Simulation summary

Task: estimate the rVV10 result for Bi<sub>2</sub>NiF<sub>8</sub> (space group #12) (remark: not the ground state).
Answer: unit cell volume (22 atoms) 292.3 Å³

Q: What does DFT (r2SCAN) give for SrBe3O4 (space group P-62c)?
A: The conventional cell volume is 162.5 Å³ and the number of atoms in the cell is 16.

Task: estimate the r2SCAN+rVV10 result for CuY<sub>3</sub>Te<sub>2</sub> (space group #12).
Answer: unit-cell volume 653.3 Å³ and number of atoms in the cell 24

Q: What does DFT (r2SCAN) give for Pt<sub>3</sub>Co<sub>13</sub> (space group #25)?
A: The volume of the conventional unit cell is 186.9 Å³, the number of atoms in the cell is 16 and the volume per atom is 11.68 Å³.

Q: What does hybrid DFT (HSE06) give for NbTaSbO<sub>7</sub>F (space group #38)?
A: The unit cell volume is 261.9 Å³ and the number of atoms in the cell is 22.

Task: estimate the DFT (r2SCAN) result for CoFe<sub>2</sub>V (space group #216).
Answer: unit cell volume (16 atoms) 188.5 Å³

Q: What does r2SCAN+rVV10 give for PdCl<sub>3</sub> (space group #12)?
A: The conventional cell volume (Z = 4) is 345.1 Å³.

Q: What does DFT (PBEsol) give for Ag<sub>2</sub>La<sub>2</sub>Mg<sub>2</sub>Si<sub>3</sub>Ge (space group #5)?
A: The unit cell volume is 400.8 Å³ and the number of formula units Z is 2.

Task: estimate the SevenNet-l3i5 (machine-learned potential) result for SnSi<sub>2</sub>O<sub>6</sub> (space group #21).
Answer: volume of the conventional unit cell 297.9 Å³ and number of atoms in the cell 18

Task: estimate the r2SCAN+U result for Ba<sub>2</sub>CmMoO<sub>6</sub> (space group #2).
Answer: unit cell volume (10 atoms) 154.5 Å³

Task: estimate the hybrid DFT (HSE06) result for Mo<sub>7</sub>V<sub>3</sub>Al<sub>2</sub>O<sub>18</sub> (space group #1).
Answer: unit cell volume (30 atoms) 313.2 Å³

Task: estimate the DFT (PBE) result for SnTiPb<sub>2</sub>O<sub>6</sub> (space group #107).
Answer: unit cell volume (Z = 2) 298.1 Å³

Q: What does PET-OMat-S (machine-learned potential) give for Ga<sub>3</sub>RuMg<sub>2</sub> (space group #166)?
A: The conventional cell volume (hexagonal axes, Z = 3) is 305.9 Å³.

Task: estimate the r2SCAN+rVV10 result for Cu2MnSnTe4 (space group I-42m).
Answer: conventional cell volume (16 atoms) 462.2 Å³

Q: What does mBEEF give for MgHg<sub>2</sub>Te<sub>3</sub> (space group #44)?
A: The unit cell volume (12 atoms) is 412.6 Å³.

Q: What does r2SCAN+rVV10 give for Tl<sub>3</sub>GeTe<sub>3</sub> (space group #2)?
A: The volume of the conventional unit cell (28 atoms) is 945.0 Å³.

Task: estimate the DFT (r2SCAN) result for Au2GaSb (space group R3m).
Answer: cell volume V (hexagonal axes, Z = 3) 256.6 Å³ and volume per atom 21.38 Å³

Task: estimate the DFT (PBEsol) result for NbTa<sub>2</sub>HfN<sub>4</sub> (space group #187).
Answer: cell volume V 85.10 Å³ and number of formula units Z 1

Q: What does DFT (r2SCAN) give for HfZr3Sn2 (space group P-4m2)?
A: The conventional cell volume (6 atoms) is 137.3 Å³ and the volume per atom is 22.88 Å³.

Q: What does hybrid DFT (HSE06) give for SiS<sub>2</sub> (space group #137)?
A: The volume of the conventional unit cell is 753.1 Å³ and the number of formula units Z is 8.

Task: estimate the DFT (PBEsol) result for Ni3In (space group P63/mmc).
Answer: cell volume (8 atoms) 99.87 Å³ and volume per atom 12.48 Å³

Task: estimate the HSE06+D3 result for GeGaBiS (space group P3m1).
Answer: unit cell volume (Z = 1) 109.4 Å³

Task: estimate the PET-OMat-S (machine-learned potential) result for BaNiCu2 (space group R-3m).
Answer: unit cell volume (hexagonal axes) 253.2 Å³ and number of formula units Z 3

Task: estimate the vdW-DF-cx result for BaKTeBr (space group #160).
Answer: unit cell volume (hexagonal axes, Z = 6) 962.9 Å³

Task: estimate the hybrid DFT (HSE06) result for Co<sub>2</sub>RuFeY<sub>4</sub> (space group #6) (remark: doubtful).
Answer: cell volume V (Z = 1) 180.1 Å³

Task: estimate the MACE-MPA-0 (machine-learned potential) result for VS (space group #109).
Answer: unit cell volume (Z = 4) 103.9 Å³

Q: What does vdW-DF-cx give for Nb3MoAl2C2 (space group P3m1)?
A: The cell volume is 113.4 Å³, the number of formula units Z is 1 and the volume per atom is 14.17 Å³.

Task: estimate the DFT (r2SCAN) result for NbTi<sub>2</sub>Ge<sub>6</sub> (space group #21).
Answer: volume of the unit cell 286.0 Å³ and number of atoms in the cell 18

Task: estimate the DFT (PBEsol) result for SnCuO<sub>2</sub> (space group #194).
Answer: volume of the conventional unit cell (Z = 2) 102.1 Å³

Q: What does SCAN give for Ta<sub>3</sub>CN<sub>2</sub> (space group #25)?
A: The unit cell volume is 138.2 Å³ and the number of formula units Z is 2.

Task: estimate the r2SCAN+SOC result for Zr<sub>2</sub>SiC (space group #194).
Answer: unit cell volume (8 atoms) 129.7 Å³

Task: estimate the TM result for V<sub>2</sub>TaN<sub>3</sub> (space group #155).
Answer: cell volume (hexagonal axes) 168.7 Å³ and number of atoms in the cell 18